With HSE, we obtain for LaAcCrS4 (I4mm, tetragonal) a calculated minimum vertical gap between the valence and conduction bands of 1.21 eV.
With HSE06+D3, we obtain for SnSb2Se5 (C2/m, monoclinic) a calculated minimum vertical gap between the valence and conduction bands of 1.11 eV and a mass density of 6.24 g/cm3.
Calculations on Sn3SF4 (R3) with HSE yield a calculated minimum vertical gap between the valence and conduction bands of 2.82 eV.
With r²SCAN, we obtain for CaScO3 (Pnma, orthorhombic) a calculated minimum vertical gap between the valence and conduction bands of 0.61 eV.
Calculations on LuTaO4 (I41/a, tetragonal) with GGA-PBE yield a calculated minimum vertical gap between the valence and conduction bands of 4.41 eV.
Calculations on PbHgOCl2 (Pmma) with HSE yield a calculated minimum vertical gap between the valence and conduction bands of 3.43 eV, a mass density of 7.16 g/cm3 and an E_compound − E_competing phases of 85 meV per atom.
Calculations on CdI2-type VCl2 (P-3m1) with HSE yield a calculated minimum vertical gap between the valence and conduction bands of 4.34 eV.
Calculations on TlGeF3 (Cm, monoclinic) with HSE yield a calculated minimum vertical gap between the valence and conduction bands of 4.35 eV.
With HSE, we obtain for Si (I-42d) a calculated minimum vertical gap between the valence and conduction bands of 1.62 eV. In experiments on Si (phase not stated), the smallest direct gap is 3.4 eV (4 K).
Calculations on LiO2 (C2/m) with r2SCAN+rVV10 yield a calculated minimum vertical gap between the valence and conduction bands of 1.06 eV.
Calculations on Sr2BN2I (R-3m, rhombohedral) with HSE yield a calculated minimum vertical gap between the valence and conduction bands of 4.10 eV.
With HSE, we obtain for BeTe (P63mc, hexagonal) a calculated minimum vertical gap between the valence and conduction bands of 3.72 eV. In experiments on BeTe (F-43m), the smallest direct gap is 4.1 eV (298 K).